Simulation summary

Cd₂Sn₅S₇ [R3m] / MACE-MPA-0 (machine-learned potential) / unit cell volume (hexagonal axes, Z = 3): 1357 Å³
Hg₃Zn₂S₄Te [R3m] / r²SCAN / unit cell volume (hexagonal axes, 30 atoms): 753.9 Å³ / volume per atom: 25.13 Å³
Ti₃W₃C₂N₄ [P3m1] / MACE-MPA-0 (machine-learned potential) / unit cell volume (Z = 1): 119.5 Å³
BaCaAu2P2 [P-3m1] / GGA-PBEsol / unit cell volume: 134.3 Å³ / number of formula units Z: 1
Al₄AsBi₃ [P-4m2] / PET-MAD-S 1.6 (machine-learned potential) / unit cell volume: 238.3 Å³ / number of atoms in the cell: 8 / volume per atom: 29.78 Å³
niobia [I4/mmm] / GGA-PBEsol / unit cell volume (14 atoms): 262.9 Å³
LiLuW₂O₈ [C2] / r2SCANh / unit cell volume: 282.7 Å³ / number of formula units Z: 2
HgIn₂S₂ [P-3m1] / HSE / unit cell volume (5 atoms): 153.8 Å³
dinickel silicide [Pnma] / LAK / unit cell volume: 132.8 Å³ / number of formula units Z: 4
Ca₃Ru [R-3m] / r²SCAN / unit cell volume (hexagonal axes): 858.2 Å³ / number of atoms in the cell: 24 / volume per atom: 35.76 Å³
BaCaZn₂Ge₂ [P-3m1] / r²SCAN / unit cell volume: 146.2 Å³ / number of formula units Z: 1
CrMnSb₂ [P-3m1] / r²SCAN / unit cell volume: 86.68 Å³ / number of atoms in the cell: 4